| Compound | Space group | Theory | Result |
|---|---|---|---|
| LuYS2 | P4/mmm | r²SCAN | lowest principal value of ρe-ph at 300 K from the r2SCAN functional 27.04 uOhm cm; ρ_max/ρ_min over crystal directions in r2SCAN 1.01; phonon contribution to the resistivity at 77 K (Ziman formula, r2SCAN meta-GGA) 5.42 uOhm cm; phonon-limited (1/ρ)(dρ/dT) at T = 300 K from r2SCAN 0.35 % per K; r2SCAN Drude scattering time τ at 300 K 3.6 fs; r2SCAN plasma frequency 7.07 eV |
| LaAg2Si2 | I4/mmm | r²SCAN | lowest principal value of ρe-ph at 300 K from the r2SCAN functional 14.56 uOhm cm |